Simulation summary

C$_{7}$H$_{11}$NO$_{5}$ (P-1, triclinic) (+2% uniaxial strain along [010]) was studied in r2SCAN+D3(BJ), where its first-shell C bond distance (max.) equals 1.401 Å and its average transverse strain equals -0.546 %.